First-principles data

Li11Sr2O3N3 [#187] by r2SCAN meta-GGA → magnetic moment 0.00 μB per formula unit
BaTi3O6 [#123] by r2SCAN meta-GGA (remark: another spin order may be lower) → total magnetic moment 1.91 μB/formula unit
Fe5Co3 [#139] by GGA-PBEsol → total spin moment 18.21 μB/formula unit
CaCdZn2F8 [I-4] by r2SCAN meta-GGA → magnetic moment 0.00 μB/formula unit
CaMn2Si2N [I4/mmm] by GGA-PBEsol (remark: not the ground state) → net moment per formula unit 1.94 μB
Y3PbB [#221] by r2SCAN meta-GGA → net moment 0.00 μB/formula unit
CaNb2O6 [Cmcm] by HSE06 hybrid DFT → total magnetic moment 0.00 μB per formula unit
FeSbS4 [#8] by PBE+D3(BJ) → magnetic moment 0.00 μB per formula unit
BaO3 [Aea2] by r2SCAN meta-GGA → magnetic moment 0.00 μB/formula unit
Ba2ZrTiO6 [#99] by r2SCAN meta-GGA → net magnetic moment 0.00 μB/formula unit
MnNiGe [P63/mmc] by HISS (remark: other calculations of this phase find no net moment) → net magnetic moment per formula unit 4.07 μB
La3CoO [Pm-3m] by HSE06 hybrid DFT (remark: another spin order may be lower) → net magnetic moment 2.00 μB per formula unit
Li7Cu2Nb3S12 [#111] by r2SCAN meta-GGA → net magnetic moment per formula unit 0.00 μB
double perovskite Ba2MgWO6 [Fm-3m] by r2SCAN+U → magnetic moment 0.00 μB/formula unit
CsCoFeO4 [#82] by r2SCAN+U → total magnetic moment 0.00 μB/formula unit
Pr3Ni4As4 [#71] by r2SCAN meta-GGA (remark: 4f moments left out) → magnetic moment 0.00 μB/formula unit